First-principles data

r2SCAN meta-GGA predicts that Cs4CaPb3F12 (space group Im-3m) has a nearest neighbours (Ca–F) of 2.27 Å, a nearest neighbours (Pb–F) of 2.38 Å and a nearest neighbours (Cs–F) of 3.36 Å.
r²SCAN+U predicts that LiCrV(PO4)2F2 (space group No. 1) has a nearest neighbours (P–O) of 1.51 Å, a nearest neighbours (V–O) of 1.77 Å, a nearest neighbours (V–F) of 1.89 Å, a nearest neighbours (Li–F) of 1.91 Å and a nearest neighbours (Cr–F) of 1.92 Å.